Simulation summary

When antiperovskite Er3TlC is calculated with DFT (r2SCAN) (remark: 4f moments left out), the magnetic moment is 0.00 μB per formula unit.
When BiFeO3 (R3m) is calculated with DFT-PBEsol (remark: other calculations of this phase find no net moment), the magnetic moment is 3.23 μB per formula unit.
We ran r2SCAN+rVV10 on K3NaAu2As2 (P21/m) and found that its magnetic moment is 0.00 μB per formula unit.
We ran DFT (r2SCAN) on intermetallic ZrInAl2 (P4/mmm, #123) and found that its magnetic moment is 0.00 μB per formula unit.
We ran DFT (r2SCAN) on the indium gallium oxide InGaO2 (I4mm, #107) and found that its magnetic moment is 0.00 μB per formula unit.
When the vanadium cobalt boride VCoB (Pnma, #62) is calculated with DFT (r2SCAN), the magnetic moment is 0.4 μB per formula unit.
When WFeNi6 (P4/mmm) is calculated with MVS (remark: another spin order may be lower), the magnetic moment is 5.75 μB per formula unit.
We ran TM on the iron hafnium fluoride FeHfF6 (R-3, #148) (remark: another spin order may be lower) and found that its magnetic moment is 4.0 μB per formula unit.
When L12 FeNi3 is calculated with SCAN, the magnetic moment is 5.33 μB per formula unit.
We ran DFT (r2SCAN) on ReIrGeSi2 (Pbcn, #60) and found that its magnetic moment is 0.00 μB per formula unit.
We ran r2SCAN+rVV10 on Sc2PtSn (P21/m) and found that its magnetic moment is 0.00 μB per formula unit.
When intermetallic HfIrGa (P-62m, #189) is calculated with DFT-PBE, the magnetic moment is 0.00 μB per formula unit.
We ran r2SCAN+rVV10 on intermetallic Ta3Tc (Fm-3m, #225) and found that its magnetic moment is 0.00 μB per formula unit.
When the mercury tin arsenide HgSn10As30 (R-3m, #166) is calculated with r2SCAN+rVV10, the magnetic moment is 0.00 μB per formula unit.
We ran DFT (r2SCAN) on dicesium hexachloroplutonate (P-3m1, #164) and found that its magnetic moment is 4.00 μB per formula unit.
When indium gallium zinc oxide (P21/m, #11) is calculated with HSE06+D3, the magnetic moment is 0.00 μB per formula unit.
When intermetallic Ti7FeCo5 (Cm, #8) is calculated with DFT (r2SCAN) (remark: doubtful; another spin order may be lower), the magnetic moment is 2.32 μB per formula unit.
When zinc manganite (I41/a, #88) is calculated with DFT (r2SCAN) (remark: not the ground state), the magnetic moment is 8.00 μB per formula unit.
When (OF2)(SF6) (P1, #1) is calculated with r2SCAN+rVV10, the magnetic moment is 0.00 μB per formula unit.
When Ag2CdGeO4 (Pmn21) is calculated with r2SCAN+rVV10, the magnetic moment is 0.00 μB per formula unit.
When Ba12La7ScTi8Nb8O60 (P3m1, #156) is calculated with DFT (r2SCAN), the magnetic moment is 0.00 μB per formula unit.
We ran DFT-PBEsol on Sr2CuGe2O7 (P-421m, #113) (remark: other calculations of this phase find no net moment) and found that its magnetic moment is 1.00 μB per formula unit.
When SiAs4Te7 (P-3m1, #164) is calculated with r2SCAN+rVV10, the magnetic moment is 0.00 μB per formula unit.
When MnCoNi (I4mm) is calculated with DFT (LDA), the magnetic moment is 0.00 μB per formula unit.
When Ca7ZnZr8(BO3)16 (R-3, #148) is calculated with PBE0, the magnetic moment is 0.00 μB per formula unit.
When the zirconium tungsten gallium carbide Zr3W2GaC4 (P63/mmc, #194) is calculated with DFT (r2SCAN), the magnetic moment is 0.00 μB per formula unit.
When SrLaCrGeO6 (F-43m, #216) is calculated with r2SCAN+rVV10, the magnetic moment is 0.00 μB per formula unit.
We ran DFT (r2SCAN) on Sc2MnGe2 (P4/mbm) (remark: not the ground state) and found that its magnetic moment is 3.68 μB per formula unit.
When the calcium lanthanum nitride Ca2LaN2 (R-3m, #166) is calculated with r2SCAN+rVV10, the magnetic moment is 0.00 μB per formula unit.
When intermetallic CoNi2 (Pm, #6) is calculated with DFT (r2SCAN), the magnetic moment is 3.34 μB per formula unit.
When the radium tin selenide RaSn2Se5 (P21/c, #14) is calculated with r2SCAN+rVV10, the magnetic moment is 0.00 μB per formula unit.
We ran AM05+SOC on the silver copper iron oxide AgCuFe2O4 (P-6m2, #187) (remark: other calculations of this phase find no net moment) and found that its magnetic moment is 2.06 μB per formula unit.